Sb3Se2 in R-3m (-3.6% biaxial strain in the (0001) plane, other dimensions held) was studied in GGA-PBEsol, where its lowest Γ-point phonon frequency excluding acoustic modes (imaginary reported as negative) equals 54.19 cm⁻¹. Within r²SCAN, rhombohedral Ca3PdZn8 in R-3m is found to have a density of states at the Fermi energy of 0.43 per eV per atom. monoclinic Sr2Pd2Sb in C2/c was studied in r²SCAN+rVV10, where its Drude plasma frequency equals 1.93 eV, its rms electron group velocity at EF equals 2.97 ×10⁵ m/s, its ρ·λ equals 42.1 ×10⁻¹⁶ Ω m², its lowest Drude plasma frequency equals 1.54 eV, its max. plasma freq. equals 2.32 eV and its ρλ product along the best axis equals 33.0 ×10⁻¹⁶ Ω m². Within PET-OMAD-S (machine-learned potential), orthorhombic ScGaAl2N4 in Cmmm (uniaxially strained by +1.5% along [100]) is found to have a lowest Γ-point phonon frequency excluding acoustic modes (imaginary reported as negative) of 174.3 cm⁻¹. Valence-band holes in orthorhombic Bi2SeS2 in Immm was studied in HSE06 + SOC, where its (S²σ/τ)_max at T = 300 K subject to abs(S) ≥ 100 μV/K equals 11 ×10¹⁰ W/(m K² s). Within rVV10, triclinic C46H44N6Se2 in P-1 (remark: doubtful) is found to have a hole effective mass mh* harmonically averaged over directions of 0.948 m_e. Within HSE, a (110)-oriented surface of tetragonal Ca5PdAu4 in P4/mmm (5.0 Å thick film) is found to have a DOS within ~0.2 eV of EF of 0.474 states/eV per atom. Within r²SCAN+rVV10, triclinic C6H9BrN4O in P-1 is found to have an avg. Bader charge (C) of 0.32 e, an avg. Bader charge (H) of 0.38 e, an avg. Bader charge (O) of -1.24 e, an avg. Bader charge (N) of -0.85 e and an avg. Bader charge (Br) of -0.74 e. orthorhombic La11Ni4Ag9 in Cmmm was studied in r²SCAN, where its Drude plasma frequency equals 2.51 eV, its rms electron group velocity at EF equals 2.69 ×10⁵ m/s, its ρ·λ equals 22.8 ×10⁻¹⁶ Ω m², its lowest Drude plasma frequency equals 1.99 eV, its max. plasma freq. equals 3.21 eV and its ρλ product along the best axis equals 15.5 ×10⁻¹⁶ Ω m². Within HSE, orthorhombic Ag2SnSSe2 in Cmc21 (+2.25% shear, axes [010] and [100]) is found to have a calculated bandgap of 0.92 eV. Within r²SCAN, a (010)-oriented surface of orthorhombic AgZnPS4 in Pna21 (top layer ZnS, then S) is found to have an outward relaxation of surface Zn atoms relative to the slab center of -0.99 angstrom and an outward relaxation of surface S atoms relative to the slab center of -0.47 angstrom. A lanthanum vacancy in monoclinic LaTa3O9 in C2/m (at the allowed chemical potentials that minimize its formation energy) was studied in r²SCAN with HSE06 band edges, where its ΔEf(q = +1) with the Fermi energy at the VBM equals 4.12 eV, its ΔEf(q = 0) with the Fermi energy at the VBM equals 4.99 eV, its ΔEf(q = -2) with the Fermi energy at the VBM equals 6.26 eV and its ΔEf(q = -3) with the Fermi energy at the VBM equals 7.11 eV. tetragonal MgLa3Ce3Sn in P-4m2 was studied in PET-OMat-S (machine-learned potential), where its enthalpy of formation equals -0.15 eV/atom. Within r²SCAN+U, orthorhombic Mn3O2F4 in Pmn21 is found to have a magnetization of 1.45 T. Within r²SCAN+rVV10, monoclinic CaCeBr6 in C2/m is found to have an enthalpy of formation of -1.93 eV/atom. Within SG4, Ni2Ge in P-62m (-2% biaxial strain in the (0001) plane) is found to have a calculated bandgap of 0.00 eV.